DFT results

hexagonal KSnSb (potassium tin antimonide) in P63mc by DFT-r2SCAN => conventional cell volume (6 atoms) 222.9 Å³, volume per atom 37.15 Å³
K2CrSe2 in Ibam by DFT-PBEsol (remark: not the ground state) => unit cell volume (20 atoms) 585.9 Å³, volume per atom 29.30 Å³
orthorhombic Mg4Sn3 intermetallic in Immm by DFT-HSE06 => conventional cell volume 327.9 Å³, number of formula units Z 2, volume per atom 23.42 Å³
trigonal C2 Mo3 N2 Zr1 in P-3m1 by DFT-r2SCAN => cell volume (Z = 1) 87.67 Å³
tetragonal LiRbS (lithium rubidium sulfide) in P42/mmc by DFT-PBEsol => conventional cell volume 175.9 Å³, number of atoms in the cell 6
monoclinic Ni3Ag7 intermetallic in C2/m by PET-OMat-S (machine-learned potential) => conventional cell volume 312.1 Å³, number of formula units Z 2
orthorhombic CsAuSe (cesium gold selenide) in Cmcm by DFT-r2SCAN => cell volume (Z = 4) 442.0 Å³, volume per atom 36.83 Å³
trigonal C2 Hf1 N1 Zr2 in P3m1 by DFT (LDA) => unit cell volume (Z = 1) 72.56 Å³, volume per atom 12.09 Å³
monoclinic Ge1 Hf1 O8 Si2 in Pm by PET-OMAD-S (machine-learned potential) => unit cell volume (12 atoms) 112.0 Å³, volume per atom 9.335 Å³
monoclinic Ba1 O17 Sc4 Si5 in P21/m by DFT-r2SCAN => cell volume 650.7 Å³, number of atoms in the cell 54, volume per atom 12.05 Å³
orthorhombic CaZn2GaAl intermetallic in Imm2 by DFT-r2SCAN => unit-cell volume (10 atoms) 188.3 Å³
monoclinic Mn2Fe3 intermetallic in C2/m by MEAM (force field) => unit-cell volume 119.5 Å³, number of atoms in the cell 10
Al4TeSe2S in P3 by PBE+D3(BJ) => cell volume V 605.0 Å³, number of formula units Z 3, volume per atom 25.21 Å³
trigonal RbK2I3 (rubidium potassium iodide) in P-3m1 by optB88-vdW => cell volume V 270.8 Å³, number of formula units Z 1
tetragonal Br1 Cl5 Rb2 Zr1 in I4mm by DFT-PBEsol => unit cell volume 531.5 Å³, number of atoms in the cell 18, volume per atom 29.53 Å³
monoclinic WSnS4 (tungsten tin sulfide) in Cm by r²SCAN+rVV10 => unit-cell volume (Z = 2) 250.9 Å³, volume per atom 20.91 Å³